Computed values

With TASK, we obtain for pyrochlore Ho2Pt2O7 (remark: 4f levels left out) a computed TASK lowest direct band gap minus fundamental band gap of 0.41 eV.
Calculations on SnO in P213 with TASK yield a computed TASK lowest direct band gap minus fundamental band gap of 0.02 eV.
With TASK, we obtain for rhombohedral lithium lutetium magnesium phosphide Li4LuMgP3 in R3m a computed TASK lowest direct band gap minus fundamental band gap of 0.93 eV.
Calculations on tetragonal lithium barium telluride Li2BaTe2 in I4/mmm with TASK yield a computed TASK lowest direct band gap minus fundamental band gap of 0.00 eV.
With TASK, we obtain for CuGaAl4Se8 in P-42m a computed TASK lowest direct band gap minus fundamental band gap of 0.06 eV.
Calculations on orthorhombic calcium scandium oxide in Pnma with TASK yield a computed TASK lowest direct band gap minus fundamental band gap of 0.00 eV.